Calculations on SrAuGa$_2$Ge (Imm2, #44) with r2SCAN yield a spectral extent of optical hyperbolicity of 0.00 eV and a mean ε2 over 800–2500 nm (interband only, no Drude term) of 48.